Mn2BrCl5 in Amm2 / r²SCAN+U+rVV10 / E_f: -1.1 eV per atom
triclinic C14H11EuN2O11 in P-1 / r²SCAN+rVV10 / fractional change in magnetic moment per fractional change in volume: -0.03 / modulus of hydrostatic compression: 25.4 GPa
orthorhombic Cu3TaTe2Se2 in Cmm2, evaluated at temperature T = 300 K / r²SCAN+rVV10 / phonon thermal conductivity along the a axis: 5.0 W m-1 K-1 / b-axis lattice thermal conductivity: 4.8 W m-1 K-1 / lattice thermal conductivity along the c axis: 4.7 W m-1 K-1
tetragonal Zn4RhNi in I4/mmm / HSE06 / V/N: 16 Å^3/atom
monoclinic Cu2Mg11O13 in C2/m, evaluated at temperature T = 300 K / r2SCAN / frequency at which the normalised accumulated lattice thermal conductivity for 100 nm crystallites reaches 50%: 175 cm-1 / frequency at which the normalised accumulated lattice thermal conductivity for 100 nm crystallites reaches 90%: 378 cm-1
orthorhombic GaCr2Ti2S8 in Imm2 / HSE06 / computed band gap: 0.6 eV
tetragonal Rb2KAcF8 in I-4m2 / HSE06 / largest magnitude of the magnetisation integrated over one F-centred atomic sphere: 0.27 μ_B
monoclinic C10H16Cl4Se in C2/c / HSE06 / computed band gap: 4.7 eV
Ag(110)/CuInO2(01-12) / r²SCAN+rVV10 / minimum interfacial distance: 2.27 Å / dipole-induced potential shift at the interface: -0.169 eV
orthorhombic YRuZn2 in Pnma / r2SCAN / average Bader volume per Y atom: 16.1 Å³ / average Bader volume per Ru atom: 22.3 Å³ / average Bader volume per Zn atom: 16.8 Å³
HfTa4 in Fmmm / SevenNet-0 (machine-learned potential) (remark: without LO-TO splitting) / top zone-centre optical mode: 125 cm-1
orthorhombic CoMn2O6 in Cmce / HSE06 / largest magnitude of the magnetisation integrated over one Mn-centred atomic sphere: 2.68 μ_B / largest magnitude of the magnetisation integrated over one Co-centred atomic sphere: 1.12 μ_B
monoclinic Na4ZnO3 in Cc / r2SCAN / electron effective mass m* parallel to the reciprocal axis a*: 0.38 m₀ / effective electron mass in the b direction: 0.40 m₀ / conduction-band effective mass along c: 0.41 m₀
Ge5Se4S in C2/m / HSE06 with spin–orbit coupling / Seebeck coefficient at zero doping and T = 300 K: 152 uV/K / Seebeck coefficient at zero doping and T = 600 K: 87 uV/K / Seebeck coefficient at zero doping and T = 900 K: 63 uV/K
triclinic C2H12N2O7P2 in P-1 / HSE06 / computed band gap: 7.5 eV
trigonal Sr3Fe2OsO9 in P-3m1 / r²SCAN+U / largest spin magnetic moment in an atom-centered sphere: 3.84 μ_B
Na2LiUO4 in I4/mmm / r2SCAN / maximum atomic magnetic moment μ_max: 0.82 μ_B / volume magnetization μ_0M: 0.00 T / energy by which FM order is favored over the best competing order: -5 meV per magnetic atom
hexagonal ordered Mg7Sn0.5Si0.5 in P-6m2 / r2SCAN / V/N: 22 Å^3/atom
ScHfAs2 in R-3m / r2SCAN / resistivity–mean free path product along the worst axis: 15.2 ×10⁻¹⁶ Ω m²
MnRhPt2 in P4/mmm / r2SCAN (remark: metallic, and in good metals electrons carry most of the heat) / bulk-to-shear modulus ratio: 2.07 / compressional wave velocity: 4.85 km s⁻¹ / transverse wave speed c_T: 2.63 km s⁻¹ / mean sound velocity v_m: 2.94 km s⁻¹ / Debye temperature: 358 K / κ_L,min: 0.94 W m-1 K-1
SrAg4Al4 in I4/m / r2SCAN / EFG tensor eigenvalue V_zz for Al: -1.77 ×10²¹ V/m² / η of the EFG at Al: 0.10 / size of the Al NMR quadrupolar coupling C_Q: 6.28 MHz / Al NQR frequency ν_NQR (highest line): 1.88 MHz
monoclinic Fe2ZrO5 in C2/c / HSE06 / computed minimum direct band gap: 3.78 eV / computed E_gap with SO coupling: 3.72 eV
trigonal Cs2HfF6 in P-3m1, Ba-for-Cs substitution, under the most favorable growth conditions for the defect / r²SCAN with HSE06 band edges (remark: further charges may be stable) / formation energy (E_F = E_g/2): -1.72 eV
trigonal Rh5Co in P-3m1, (0001)-plane biaxial strain: +0.5% / r2SCAN (remark: doubtful) / orbital moment of the most magnetic element: 0.106 μ_B / E(ε) − E(0): 1.187 meV per atom / ⟨σ_∥⟩ (tension positive): 2.764 GPa
RuO2(100)/Ni3C(01-12) / r²SCAN+rVV10 / separation work: 2.60 J/m2 / minimum interfacial distance: 1.86 Å / CPD: 1.30 eV
Re(0001) on HfO2(−111) (baddeleyite structure) / r²SCAN+rVV10 with HSE06 band edges / electron injection barrier: 1.98 eV
cubic K2TiTaO6 in Fm-3m / SevenNet-l3i5 (machine-learned potential) / lowest zone-centre optic mode frequency (negative when imaginary): -109.3 cm-1
KBaTa2O6 in I4/mmm, C substituting for O, 1 in 18 / r2SCAN / electronic DOS in a window of about ±0.4 eV centered on the Fermi energy: 0.115 states/eV per atom
hexagonal SrNi2Ga3 in P6/mmm / PET-OMat-S (machine-learned potential) / bulk modulus: 82 GPa
C14 Laves phase Na2Ba in P63/mmc / phonons alone in r²SCAN, at 300 K / electron λ_mfp (300 K, r2SCAN): 11.8 nm
hexagonal GdCoSnH2 in P6_3/mmc / HSE06 / computed band gap: 0.0 eV
triclinic Ca5Y3Mn3Ti5O24 in P1 / HSE06 / computed band gap: 1.8 eV